Compound; Space group; Case; Theory; Calculated bandgap energy [eV]
monoclinic BaAu2BiP; P21/m; -; HSE06; 0.00
tetragonal ordered Mo0.5W0.5Fe3Si2; I4/mmm; -; HSE03; 0.00
defect chalcopyrite ZnGa2S4; I-4; -; B1WC; 3.44
orthorhombic MoSeTe; Imm2; atomically thin sheet, 1L; r2SCAN+rVV10+SOC; 1.15
InAl3P2Sb2; Cm; +2% biaxial strain in the (001) plane; RS-DDH; 1.52
TiPt2SSe5; P3m1; +3% biaxial strain in the (0001) plane; r2SCAN+D3(BJ); 0.00
LiCu3; Pm-3m; -; HSE12s; 0.00
rhombohedral K2Np3SnS8; R3m; -; r2SCAN+rVV10; 1.02
orthorhombic Sc3InBi2O4; Amm2; -; HSE06; 0.00
trigonal Ge2CdBr6; P-31m; -; mBEEF; 3.05
hexagonal MnNiGa; P63/mmc; -; r²SCAN; 0.00
cubic AuPbSb; F-43m; -; OFR2; 0.00